{"compound": "ZrTiCoPd", "system": "(110) film, about 8 Å thick (on the ordered crystal's own axes)", "method": "HSE", "theoretical bandgap [eV]": 0.00}
{"compound": "Te4O9(0001) [R-3] covered by CsS(010) [Immm]", "method": "r2SCAN+rVV10", "work of separation [J/m2]": 0.36, "shortest nearest-neighbor distance across the interface [Å]": 2.76, "interface dipole barrier [eV]": -0.18}
{"compound": "NaCa3Mn4Te8 (sodium calcium manganese telluride)", "space_group": "#166", "system": "double counting: fixed, bands: r2scan, kelvin: 600", "method": "r2SCAN+DMFT at 600 K with a fixed double counting, paramagnetic", "band gap of the paramagnetic state from DMFT [eV]": 0.0, "maximum single-axis long-lived local moment of the paramagnetic phase from DMFT [Bohr magnetons]": 4.55, "largest instantaneous local magnetic moment along one axis from DMFT [Bohr magnetons]": 4.59}
{"compound": "cobalt rhodite", "space_group": "#227", "method": "r2SCAN+U", "bulk modulus B [GPa]": 201}
{"compound": "Sc8CAs3Te4", "space_group": "#166", "method": "r²SCAN", "mean Bader effective charge QB of Sc [e]": 1.63, "mean Bader effective charge QB of C [e]": -2.34, "mean Bader effective charge QB of As [e]": -1.84, "mean Bader effective charge QB of Te [e]": -1.30}
{"compound": "CsNaTe (cesium sodium telluride)", "space_group": "#129", "system": "Fe atom occupying a Na lattice site, under the most favorable growth conditions for the defect", "method": "r2SCAN+rVV10 with HSE06 band edges", "defect formation energy of the +2 charge state for EF at the valence band edge [eV]": -0.61, "defect formation energy of the +1 charge state for EF at the valence band edge [eV]": -0.20, "defect formation energy of the 0 charge state for EF at the valence band edge [eV]": 1.72}
{"compound": "Rb3PbMn2F9 (rubidium lead manganese fluoride)", "space_group": "#164", "method": "HSE", "magnitude of the largest Mn magnetic moment within atomic spheres [Bohr magnetons]": 4.24}
{"compound": "Rb4NaNp3S8 (rubidium sodium neptunium sulfide)", "space_group": "#166", "method": "r2SCAN+rVV10", "μ_0M_s [T]": 0.26, "spin polarization at EF [%]": 100}
{"compound": "C6H4ClNO3", "space_group": "#14", "method": "r2SCAN+rVV10", "NN H–O separation [Å]": 1.00, "NN H–N separation [Å]": 1.03, "NN C–H separation [Å]": 1.08, "NN C–O separation [Å]": 1.22, "first-neighbor distance r(C–C) [Å]": 1.36, "NN C–Cl separation [Å]": 1.72}
{"compound": "Ba-Cu-Zn compound BaCu8Zn4", "space_group": "#139", "method": "r²SCAN", "ħω_p [eV]": 5.36, "rms Fermi velocity ⟨v_F²⟩^(1/2) [×10⁵ m/s]": 5.88, "product of electrical resistivity ρ and carrier mean free path λ [×10⁻¹⁶ Ω m²]": 11.4, "minimum plasma energy ħω_p [eV]": 5.13, "plasma frequency along the direction where it is highest [eV]": 5.47, "resistivity scaling figure of merit ρλ for the best axis [×10⁻¹⁶ Ω m²]": 11.1}
{"compound": "Fe4Co8AlSi3 (iron cobalt aluminum silicide)", "space_group": "#166", "method": "r2SCAN with spin–orbit coupling", "magnetocrystalline anisotropy coefficient [MJ/m³]": -0.0095, "magnetocrystalline anisotropy (MCA) [meV per magnetic atom]": -0.0009, "spin magnetization [T]": 1.51}
{"compound": "Ba-Pd compound BaPd3", "space_group": "#166", "method": "r²SCAN", "ħω_p [eV]": 2.40, "rms Fermi velocity ⟨v_F²⟩^(1/2) [×10⁵ m/s]": 2.38, "product of electrical resistivity ρ and carrier mean free path λ [×10⁻¹⁶ Ω m²]": 26.1, "minimum plasma energy ħω_p [eV]": 1.89, "plasma frequency along the direction where it is highest [eV]": 2.61, "resistivity scaling figure of merit ρλ for the best axis [×10⁻¹⁶ Ω m²]": 22.3}
{"compound": "NiRu2Ga3", "space_group": "Cmmm", "method": "r²SCAN", "ratio of absorption cross-section to particle volume for a small sphere suspended in water at wavelengths of 400 to 700 nm [μm²/μm³]": 16, "ratio of absorption cross-section to particle volume for a small sphere suspended in water at wavelengths of 700 to 1350 nm [μm²/μm³]": 6.2}
{"compound": "La-Ir-Ga compound La2Ir5Ga4", "space_group": "#69", "method": "r²SCAN", "reflectivity (450 nm) [%]": 52, "reflectivity (550 nm) [%]": 51, "reflectivity (633 nm) [%]": 53, "reflectivity (650 nm) [%]": 54}
{"compound": "Fr5KH6 (francium potassium hydride)", "space_group": "#12", "method": "r2SCAN+rVV10 shifted to the HSE06 gap", "long-wavelength index of refraction": 1.79, "ion-clamped dielectric constant": 3.19, "RI at 589 nm": 1.87, "optical anisotropy Δn in the long-wavelength limit": 0.001, "birefringence (λ = 589 nm)": 0.002, "νd": 10}
{"compound": "HfO2(001) [P42/nmc] covered by PrMg(100) [Pm-3m]", "method": "r2SCAN+rVV10", "shortest nearest-neighbor distance across the interface [Å]": 2.34, "interface dipole barrier [eV]": -1.48}
{"compound": "hexagonal dysprosium hydroxide", "method": "r²SCAN", "E_form [eV/atom]": -2.13}
{"compound": "Na3CrCl6 (sodium chromium chloride)", "space_group": "#163", "method": "r2SCAN+U", "rms thermal displacement of Na atoms parallel to c at 298 K [Å]": 0.170, "u_rms,⊥c(Na, 298 K) [Å]": 0.160, "rms thermal displacement of Cr atoms parallel to c at 298 K [Å]": 0.130, "u_rms,⊥c(Cr, 298 K) [Å]": 0.123, "rms thermal displacement of Cl atoms parallel to c at 298 K [Å]": 0.158, "u_rms,⊥c(Cl, 298 K) [Å]": 0.158}
{"compound": "Mg-Mo-Sn compound MgMoSn4", "space_group": "#140", "method": "r²SCAN", "abs(CQ) for Mo [MHz]": 2.75, "highest NQR transition frequency for Mo [MHz]": 0.825, "EFG tensor eigenvalue Vzz for Sn [×10²¹ V/m²]": -20.4, "EFG asymmetry (Sn)": 0.67}
{"compound": "Ba3Hf2TiO9 (barium hafnium titanium oxide)", "space_group": "#164", "method": "r²SCAN", "remark": "without LO-TO splitting", "highest phonon wavenumber at q = 0 (without LO–TO splitting) [cm-1]": 794}
{"compound": "Sc-Ni-Bi compound ScNiBi2", "space_group": "#129", "system": "at 1 gigapascals", "method": "PET-OMat-S (machine-learned potential)", "mean atomic volume [Å^3/atom]": 22.2}
{"compound": "PtS(110) [P42/mmc] covered by Ba2TiO4(001) [P21/c]", "method": "r2SCAN+rVV10", "work of separation [J/m2]": 0.959, "shortest nearest-neighbor distance across the interface [Å]": 2.12, "interface dipole barrier [eV]": -2.78}
{"compound": "CuIn2PSe2", "space_group": "#119", "method": "r2SCAN+rVV10", "density of states effective mass for electrons [m₀]": 0.034, "NC (300 K) [cm⁻³]": 1.6e+17, "energy difference between the first and second conduction bands [eV]": 1.61, "hole mass [m₀]": 0.85, "effective hole mass for density of states calculations [m₀]": 1.8, "valence-band effective DOS at 300 K [cm⁻³]": 5.9e+19}
{"compound": "Na4Cd3PuO8", "space_group": "R-3m", "method": "r²SCAN", "total magnetic moment per atom [μ_B/atom]": 0.12}
{"compound": "La4Ir3Ge", "space_group": "Pmm2", "system": "at 3 GPa", "method": "r²SCAN", "mean atomic volume [Å^3/atom]": 24.0}
{"compound": "Rb2SeBr2Cl4", "space_group": "I4/mmm", "method": "r2SCAN+rVV10", "CBM effective mass [m₀]": 0.48}
{"compound": "Cu16Fe8SnSi7Se32", "space_group": "#5", "method": "HSE", "theoretical bandgap [eV]": 1.82}
{"compound": "gamma-titanium aluminide", "method": "r²SCAN", "bulk modulus B [GPa]": 114, "measured": "TiAl (γ, P4/mmm): bulk modulus = 111 GPa"}
{"compound": "Zr-Mn-Cu compound Zr2MnCu", "space_group": "#71", "system": "-3% (001) biaxial strain", "method": "r²SCAN", "mean atomic volume [Å^3/atom]": 16.2}
{"compound": "TaPt2S3Se3", "space_group": "Cm", "system": "sheet, 2 layers", "method": "rVV10", "energy of cleavage [J/m2]": 0.50}
{"compound": "V2MoGe", "space_group": "P42/mmc", "method": "r²SCAN", "real part of the relative permittivity at 633 nm": 4.7, "ε2 at 633 nm": 36}
{"compound": "Rb2SnBr2Cl2", "space_group": "#139", "method": "r2SCAN+rVV10", "ΔE(VB1–VB2) [eV]": 2.44}